First-principles data

crystal	space group	case	method	remark	result
orthorhombic Cd₂ZnSe₃	Imm2	Zn vacancy	r2SCAN+rVV10 with HSE06 band edges	-	zero-phonon line for electron capture in charge state -1 0.84 eV; relaxation energy for electron capture in charge state -1 0.46 eV; mean phonon energy of the q → q − 1 electron-capture transition with q = -1 14 meV; lower bound to the Huang-Rhys S factor for electron capture at a centre in charge state -1 33.3; classical activation energy for non-radiative electron capture by a centre of charge -1 0.08 eV; PL peak position for radiative electron capture by the -1 charge state 0.37 eV
orthorhombic Hf₂N₂S	Immm	S on the N site	r2SCAN with HSE06 band edges	-	no-phonon line energy for hole trapping by the defect in charge state 0 2.71 eV; reorganisation energy λ for hole capture by a centre of charge 0 0.63 eV; ⟨ħω⟩ (h⁺ capture, initial q = 0) 42 meV; lower limit of the Huang-Rhys parameter for hole capture at q = 0 15.0; classical activation energy for non-radiative capture of a hole by the defect with charge 0 1.70 eV; emission peak energy for radiative hole capture in charge state 0 2.08 eV
orthorhombic Li₂MgBr₄	Cmmm	Na substituting for Mg	r2SCAN with HSE06 band edges	further charges may be stable	zero-phonon line for electron capture in charge state 0 4.47 eV; relaxation energy for electron capture in charge state 0 1.41 eV; mean phonon energy of the q → q − 1 electron-capture transition with q = 0 23 meV; lower bound to the Huang-Rhys S factor for electron capture at a centre in charge state 0 60.1; classical activation energy for non-radiative electron capture by a centre of charge 0 1.66 eV; PL peak position for radiative electron capture by the 0 charge state 3.06 eV
PKU-5 (Al4B6O15)	-	F on O's site, site 9b at 0.17 0.8 0.9	r2SCAN with HSE06 band edges	-	no-phonon line energy for hole trapping by the defect in charge state -1 4.67 eV; reorganisation energy λ for hole capture by a centre of charge -1 2.36 eV; ⟨ħω⟩ (h⁺ capture, initial q = -1) 89 meV; lower limit of the Huang-Rhys parameter for hole capture at q = -1 26.7; classical activation energy for non-radiative capture of a hole by the defect with charge -1 0.56 eV; emission peak energy for radiative hole capture in charge state -1 2.30 eV